[r²SCAN+rVV10 with HSE06 band edges] F-43m BeS(110) on I-42d CdSnAs2(110): valence offset (film less substrate) = -2.08 eV, conduction offset (film less substrate) = 1.81 eV
[r²SCAN] CaIrGe (P21/c): volume = 20 Å³ per atom
[r²SCAN+rVV10] Tb6FeBi2 (P-62m), (10-10) slab, Tb-terminated, with Bi and Tb beneath: outer atoms move out from slab middle (Tb) = -0.20 Å
[r²SCAN+rVV10] C8HF7N2 (P3_2): mean Bader basin volume (C) = 7.7 Å³, mean Bader basin volume (H) = 2.4 Å³, mean Bader basin volume (N) = 14.2 Å³, mean Bader basin volume (F) = 15.0 Å³
[PBEsol] CdZn4SSe4 (I-4m2): elastic Debye temperature = 260.8 K
[r²SCAN] ScNb3Fe8 (R3m): elastic constant (C11) = 289 GPa, elastic constant (C12) = 97.1 GPa, elastic constant (C13) = 85.9 GPa, elastic constant (C33) = 287 GPa, elastic constant (C44) = 86.8 GPa, elastic constant (C14) = -10.7 GPa
[RPA+ on HSE06's orbitals] GaSb, interstitial Al diffusion, singly positive (remark: The program warned of gap_may_close): migration barrier (in all three dimensions) = 1.71 eV
[r²SCAN+D3(BJ)-ATM] YScO3 (Pnma), Sr substituting for Sc, 1 in 8: net spin moment of the cell = 1 μB, largest spin moment on one atom = 0.583 μB
[r²SCAN] Heusler Co2MnSb (Fm-3m): interband ε2 (3 eV) = 29, interband ε2 (5 eV) = 5.7
[MACE-MPA-0 (machine-learned potential)] V5Cr (Cmmm): energy of formation = 0.0 eV per atom
[PET-MAD-S 1.6 (machine-learned potential)] Ti6CuTe2 (P-62m): volume = 18 Å³ per atom
[r²SCAN] NaBa2Ca2B3N6 (C2/m), (110) surface (remark: may be polar): surface energy = 1.1 J/m²